K1 Na1 P2 Zn2 in Pmma / r²SCAN, of the electrons alone, at long wavelengths / n<sub>max</sub> − n<sub>min</sub>: 0.773 / refractive index: 2.708
C6 Mg2 N6 Os1 in P-31m / r²SCAN, of the electrons alone, at long wavelengths / n<sub>max</sub> − n<sub>min</sub>: 0.175 / refractive index: 1.838
NaAlF4 in Cmcm / r²SCAN, of the electrons alone, at long wavelengths / n<sub>max</sub> − n<sub>min</sub>: 0.005 / refractive index: 1.353
Ba1 N4 Sr1 Th2 in P6<sub>3</sub>/mmc / r²SCAN, of the electrons alone, at long wavelengths / n<sub>max</sub> − n<sub>min</sub>: 0.117 / refractive index: 2.724
K1 Ni2 S3 in R-3m / r²SCAN, of the electrons alone, at long wavelengths / n<sub>max</sub> − n<sub>min</sub>: 1.604
cesium tin bromide in I4/mcm / r²SCAN, of the electrons alone / n<sub>max</sub> − n<sub>min</sub>: 0.184 / refractive index: 2.425
Br3 Cl2 O4 Y1 in C2/m / r²SCAN, of the electrons alone / n<sub>max</sub> − n<sub>min</sub>: 0.530 / refractive index: 1.860
KI2O5F in P21 / r²SCAN, of the electrons alone, at long wavelengths / n<sub>max</sub> − n<sub>min</sub>: 0.195 / refractive index: 1.772
potassium peroxide in Cmce / HSE06, of the electrons alone, at long wavelengths / n<sub>max</sub> − n<sub>min</sub>: 0.069 / refractive index: 1.520
Ge1 S1 Sb2 Se3 in R3m / r²SCAN, of the electrons alone, at long wavelengths / n<sub>max</sub> − n<sub>min</sub>: 1.390 / refractive index: 4.855
Cs1 O2 Sb1 in C2/c / HSE06, of the electrons alone, at long wavelengths / n<sub>max</sub> − n<sub>min</sub>: 0.212 / refractive index: 1.787
RbSc5Te8 in C2/m / r²SCAN, of the electrons alone, at long wavelengths / n<sub>max</sub> − n<sub>min</sub>: 0.355 / refractive index: 3.085